First-principles data

With r²SCAN+rVV10, we obtain for Bi2ZnO4 (bismuth zinc oxide) (space group C2/m, No. 12) a ⟨q_Bader⟩(Bi) of 1.84 e, a ⟨q_Bader⟩(Zn) of 1.33 e and a ⟨q_Bader⟩(O) of -1.25 e.
Calculations on NbMo4Si (niobium molybdenum silicide) (space group Amm2, No. 38) (uniaxial strain ∥ [001]: +2%) with r2SCAN (remark: without LO-TO splitting) yield a highest Γ-point phonon frequency of 317 1/cm.
Calculations on K2NiF4-type Sr2RuO4 with r2SCAN yield a percentage change in lattice constant a for a volume change of 1% of 0.31 and an axial strain ε_c (%) at a volume strain of 1% of 0.39.
Calculations on Ca3Th2ZrP6 (calcium thorium zirconium phosphide) (space group C2/m, No. 12) with r2SCAN yield a thorium 6d occupation number per atom of 2.5, a thorium 5f occupation number per atom of 0.6, a VBM-referenced center of mass of the occupied Th 5f partial DOS of -1.20 eV, a zirconium 4d occupation number per atom of 2.7, a phosphorus 3p occupation number per atom of 4.2 and a VBM-referenced center of mass of the occupied P 3p partial DOS of -1.77 eV.
Calculations on Ta3Fe3N (tantalum iron nitride) (space group Fd-3m, No. 227) with r2SCAN yield a modulus of rigidity (G) of 129 GPa, a modulus of elasticity of 328 GPa, a lateral contraction ratio ν of 0.27, a mass density of 13 g/cm³, a K of 243 GPa and an A^U of 0.06.
Calculations on TiZn2 on an InGaAs2(001) substrate with r²SCAN with HSE06 band edges (remark: this method failed its lab check) yield an n-type Schottky barrier height of -0.21 eV and a p-type Schottky barrier height of 0.73 eV.
Calculations on intermetallic Ca2CuGa6 (space group P-3m1, No. 164) with r2SCAN yield a ⟨q_Bader⟩(Ca) of 1.33 e, a ⟨q_Bader⟩(Cu) of -0.42 e and a ⟨q_Bader⟩(Ga) of -0.37 e.
Calculations on Sr3Cu2O4F2 (space group I4/mmm, No. 139) with HSE06 yield a high-frequency dielectric constant of 3.81, a refractive index of 1.95, a birefringence of 0.310, a below-gap reflectance of 0.104 and an optical polarizability of 17.5 Å³ per formula unit.